Calculated properties

1. C12H8P8 in P-1: r2SCAN+rVV10 shifted to the HSE06 gap refractive index extrapolated to infinite wavelength 2.25, ε_inf 5.06, n(589 nm) 2.38, long-wavelength birefringence 0.198, 589 nm birefringence 0.225, Abbe coefficient 12
2. kalsilite (AlKO₄Si) in P6₃, no. 173: r2SCAN shifted to the HSE06 gap refractive index extrapolated to infinite wavelength 1.52, ε_inf 2.31, n(589 nm) 1.53, long-wavelength birefringence 0.004, 589 nm birefringence 0.004, Abbe coefficient 79 [observed: refractive index 1.541 (kalsilite, at 589 nm), size of the birefringence 0.005 (kalsilite, at 589 nm)]
3. O₆SeSrV in P3̄1c, no. 163: r2SCAN shifted to the HSE06 gap refractive index extrapolated to infinite wavelength 2.00, ε_inf 4.02, n(589 nm) 2.08, long-wavelength birefringence 0.207, 589 nm birefringence 0.268, Abbe coefficient 14
4. rubidium bismuth copper chloride (RbBiCu₂Cl₆) in R3̄, no. 148: r2SCAN+rVV10 shifted to the HSE06 gap refractive index extrapolated to infinite wavelength 1.86, ε_inf 3.46, n(589 nm) 1.93, long-wavelength birefringence 0.143, 589 nm birefringence 0.179, Abbe coefficient 15
5. GdO₈P₂Y in I4̄m2, no. 119: r2SCAN shifted to the HSE06 gap refractive index extrapolated to infinite wavelength 1.69, ε_inf 2.86, n(589 nm) 1.70, long-wavelength birefringence 0.067, 589 nm birefringence 0.069, Abbe coefficient 89
6. potassium thallium bismuth fluoride (K₂TlBiF₆) in R3, no. 146: r2SCAN shifted to the HSE06 gap refractive index extrapolated to infinite wavelength 1.62, ε_inf 2.61, n(589 nm) 1.64, long-wavelength birefringence 0.006, 589 nm birefringence 0.006, Abbe coefficient 33
7. strontium magnesium chloride (SrMgCl₄) in I4₁/a, no. 88: r2SCAN+rVV10 shifted to the HSE06 gap refractive index extrapolated to infinite wavelength 1.69, ε_inf 2.87, n(589 nm) 1.71, long-wavelength birefringence 0.001, 589 nm birefringence 0.001, Abbe coefficient 49
8. F₅H₈N₂V in Pnma, no. 62: r2SCAN+U+rVV10 shifted to the HSE06 gap refractive index extrapolated to infinite wavelength 1.49, ε_inf 2.21, n(589 nm) 1.50, long-wavelength birefringence 0.027, 589 nm birefringence 0.029, Abbe coefficient 77